Calculated properties

tetragonal AgCa2Ge in P4/mmm / DFT (r2SCAN) / states at the Fermi level per eV per atom of its element (Ca 3d) 0.25 / states at the Fermi level per eV per atom of its element (Ag 4d) 0.030 / states at the Fermi level per eV per atom of its element (Ge 4s) 0.027 / states at the Fermi level per eV per atom of its element (Ge 4p) 0.61